| crystal | space group | functional | remark | result |
|---|---|---|---|---|
| trigonal Al<sub>2</sub>AuNi | P3m1, trigonal | DFT-PBEsol | without LO-TO splitting | highest phonon wavenumber at q = 0 (without LO–TO splitting) 360 cm⁻¹ |
| monoclinic Ba(ClO<sub>3</sub>)<sub>2</sub>·H<sub>2</sub>O | C2/c, monoclinic | DFT-HSE06 | - | calculated min. direct gap 7.13 eV; calculated band gap with SOC 7.10 eV |